Cr₃N₂ (space group R3̄c); DFT (r2SCAN); volume: 10 A^3/atom
Sr₆Pt(CN₂)₂N₃ (space group P2₁2₁2); DFT (r2SCAN); theoretical smallest direct band-gap energy Eg,dir: 0.26 eV; theoretical SOC-corrected band gap: 0.15 eV
CdMgTe (Cd content 62.5%)/CdSTe (Te content 68.75%) interface grown on CdTe(001); HSE06+SOC; CBM of CdS₀.₃₁₂₅Te₀.₆₈₇₅ relative to Cd₀.₆₂₅Mg₀.₃₇₅Te: -0.621 eV; VBM of Cd₀.₆₂₅Mg₀.₃₇₅Te relative to CdS₀.₃₁₂₅Te₀.₆₈₇₅: -0.161 eV; theoretical bandgap of Cd₀.₆₂₅Mg₀.₃₇₅Te: 1.831 eV; theoretical bandgap of CdS₀.₃₁₂₅Te₀.₆₈₇₅: 1.050 eV
MnCoIrAl (space group F4̄3m); DFT (r2SCAN); Fermi-level DOS including spin-orbit effects: 0.31 per eV per atom; cohesion energy calculated with SO coupling: 5.04 eV per atom
BaSiN₂ (space group Cmce), Ce dopant on a Ba site (Ce(Ba)); hybrid DFT (HSE06); (+1/0) defect level above the top of the valence band: 3.09 eV; (+1/0) defect level below the bottom of the conduction band: 1.03 eV; (0/−1) defect level above the top of the valence band: 3.54 eV; (0/−1) defect level below the bottom of the conduction band: 0.58 eV
Tc (101̄0) (P6₃/mmc) deposited on ZnTe (110) (F4̄3m); r2SCAN+rVV10; shortest interatomic distance across the interface: 2.54 angstrom; interface dipole barrier: 0.36 eV
Pd₂Si (0001) (P6̄2m) deposited on MgO₂H₂ (0001) (P3̄m1); r2SCAN+rVV10 (remark: this method failed a lab check: work of separation); separation work: 0.47 J/m2
Lu3YC3 (space group R3c); DFT (r2SCAN); volume: 16 A^3/atom
NaMgInBr₆ (space group P3̄1c); r2SCAN+rVV10; electron effective mass for density of states calculations: 0.56 m₀; effective DOS Nc (T = 300 K): 1.1e+19 per cm³; gap to the next-higher conduction band: 0.18 eV; hole effective mass mp*: 3.9 m₀; valence-band density-of-states effective mass: 11 m₀; effective DOS Nv (T = 300 K): 8.8e+20 per cm³
Fr₂NaScF₆ (space group Fm3̄m); hybrid DFT (HSE06); theoretical smallest direct band-gap energy Eg,dir: 8.76 eV; theoretical SOC-corrected band gap: 8.14 eV; theoretical min. direct gap (incl. SOC): 8.14 eV
LiPd₂Au₅ (space group I4/mmm); DFT (r2SCAN); Fermi-level DOS including spin-orbit effects: 0.29 per eV per atom
olivine-type Ca₂GeO₄, Al dopant on a Ge site (Al(Ge)); r2SCAN with HSE06 band edges; PL band width W(300 K) for electron capture by the 0 state: 0.71 eV